{"compound": "Pt4Ni5", "space_group": "I4/mmm", "method": "r2SCAN", "magnetic moment per formula unit [μB]": 5.84}
{"compound": "InWO4", "space_group": "P-3m1", "method": "r2SCAN", "magnetic moment per formula unit [μB]": 0.00}
{"compound": "Ce2Ru2Al2C", "space_group": "C2/m", "method": "r2SCAN", "remark": "another spin order may be lower", "magnetic moment per formula unit [μB]": 1.70}
{"compound": "ferroelectric RDP", "space_group": "Fdd2", "method": "r2SCAN", "magnetic moment per formula unit [μB]": 0.00}
{"compound": "Na2Mn2OSe2", "space_group": "I4/mmm", "method": "r2SCAN", "magnetic moment per formula unit [μB]": 0.00}
{"compound": "SrO (strontia)", "space_group": "Pm", "method": "r2SCAN", "magnetic moment per formula unit [μB]": 0.00}
{"compound": "cubic spinel Li2ZnTi3O8", "method": "PBEsol", "magnetic moment per formula unit [μB]": 0.00}
{"compound": "stannite Cu2CdSnTe4", "method": "r2SCAN", "magnetic moment per formula unit [μB]": 0.00}
{"compound": "HfMoSb4", "space_group": "Cm", "method": "r²SCANh", "magnetic moment per formula unit [μB]": 0.00}
{"compound": "Lu3CoAl3Si2", "space_group": "P-62m", "method": "PBE", "magnetic moment per formula unit [μB]": 0.00}
{"compound": "Pt3Pd2Ni2", "space_group": "R3m", "method": "PBEsol", "remark": "another spin order may be lower", "magnetic moment per formula unit [μB]": 2.76}
{"compound": "Bi2HfO4Se", "space_group": "Pc", "method": "r²SCAN+rVV10", "magnetic moment per formula unit [μB]": 0.00}
{"compound": "NaAsTeO6", "space_group": "P-31c", "method": "r2SCAN", "magnetic moment per formula unit [μB]": 0.00}
{"compound": "K5CoO2S", "space_group": "P4/mmm", "method": "r²SCAN+rVV10", "magnetic moment per formula unit [μB]": 0.00}
{"compound": "Cs4MnNi3F12", "space_group": "R-3m", "method": "PBE+U", "remark": "another spin order may be lower", "magnetic moment per formula unit [μB]": 1.0}
{"compound": "epsilon-tricobalt nitride", "method": "MS1", "remark": "other calculations of this phase find no net moment", "magnetic moment per formula unit [μB]": 3.16}